First-principles data

Within r2SCAN meta-GGA, Sc3Cu3Se4S2 (#8) is found to have a cell volume of 478.5 Å³, a number of atoms in the cell of 24 and a volume per atom of 19.94 Å³. Within r2SCAN meta-GGA, L10 VIr (#123) is found to have a cell volume of 27.29 Å³ and a number of formula units Z of 1. Pt3AgAu (#1) was studied in PET-MAD-S 1.6 (machine-learned potential), where its cell volume (15 atoms) equals 240.8 Å³ and its volume per atom equals 16.05 Å³. Ni2Zn2OF6 (Fd-3m) was studied in PBE+U, where its cell volume equals 999.7 Å³ and its number of atoms in the cell equals 88. RaPbO3 (Pm-3m) was studied in r²SCAN+rVV10, where its cell volume (Z = 1) equals 80.55 Å³. Zn3HgSe2Te2 (Amm2) was studied in Stillinger-Weber (force field), where its cell volume equals 429.1 Å³ and its number of formula units Z equals 2. Within DFT (PBEsol), A15 Nb3Ir is found to have a cell volume of 133.5 Å³ and a number of formula units Z of 2. Li4ZnCd3As4 (P-43m) was studied in DFT (PBE), where its cell volume (12 atoms) equals 242.8 Å³. BaCaZnTe3 (#63) was studied in HISS, where its cell volume equals 807.7 Å³ and its number of atoms in the cell equals 24. Within PET-MAD-S 1.6 (machine-learned potential), IrCu3 (#139) is found to have a cell volume (8 atoms) of 98.22 Å³ and a volume per atom of 12.28 Å³. Within HSE06 hybrid DFT, BiCuS2 (#166) is found to have a cell volume (hexagonal axes, 12 atoms) of 240.7 Å³. Within DFT (PBE), orthorhombic lanthanum indium oxide (#62) is found to have a cell volume (20 atoms) of 289.5 Å³. Pb3Sn2S5 (#12) was studied in r2SCAN meta-GGA, where its cell volume equals 516.9 Å³ and its number of formula units Z equals 2. Be2Sn2P3Sb (C2) was studied in r²SCAN+SOC, where its cell volume (16 atoms) equals 347.4 Å³. NaCl-type indium(II) telluride was studied in DFT (PBEsol), where its cell volume (Z = 4) equals 233.9 Å³. Within DFT (PBE), K6ZnTe4 (#186) is found to have a cell volume (Z = 2) of 885.4 Å³. Within MACE-MPA-0 (machine-learned potential), Pd6AuZn2 (#69) is found to have a cell volume of 554.1 Å³, a number of atoms in the cell of 36 and a volume per atom of 15.39 Å³. Within r2SCAN meta-GGA, Al6As2PSb3 (Pmm2) is found to have a cell volume (12 atoms) of 306.8 Å³. Within DFT (PBEsol), Ba2CoPO6 (#225) is found to have a cell volume of 459.2 Å³ and a number of formula units Z of 4. Within r²SCAN0, LiHB2O4 (#1) is found to have a cell volume (Z = 1) of 55.92 Å³. CuNi5Mn2 (#139) was studied in DFT (PBEsol), where its cell volume equals 174.8 Å³ and its number of formula units Z equals 2. Fe5SiAs (P4/mmm) was studied in DFT (PBEsol), where its cell volume (Z = 1) equals 83.16 Å³. Within DFT-LDA, PtAu3 (#12) is found to have a cell volume of 129.3 Å³, a number of formula units Z of 2 and a volume per atom of 16.16 Å³. Within HSE06 hybrid DFT, FeSc3O6 (#206) is found to have a cell volume (Z = 8) of 920.0 Å³. Within r2SCAN meta-GGA, Zn2SSe (#115) is found to have a cell volume of 168.8 Å³ and a number of formula units Z of 2. Within MACE-MPA-0 (machine-learned potential), InAg3O2 (#67) is found to have a cell volume of 465.1 Å³, a number of atoms in the cell of 24 and a volume per atom of 19.38 Å³. Y6IrBi2 (#189) was studied in r²SCAN+rVV10, where its cell volume (9 atoms) equals 251.4 Å³ and its volume per atom equals 27.93 Å³. Ba2RuNbO6 (P4/mmm) was studied in DFT (PBEsol), where its cell volume equals 131.4 Å³ and its number of atoms in the cell equals 10. Within PET-OMat-S (machine-learned potential), Sn3PbSi2 (#119) is found to have a cell volume (Z = 2) of 380.3 Å³. α-quartz GeO2 (P3221) was studied in rigid-ion Morse (force field), where its cell volume (Z = 3) equals 149.6 Å³. Within r2SCAN meta-GGA, Rb8Li8Mg7NiO16 (#8) is found to have a cell volume of 1109 Å³ and a number of formula units Z of 2. EuZn2P2 (P-3m1) was studied in MACE-MPA-0 (machine-learned potential), where its cell volume (5 atoms) equals 99.16 Å³.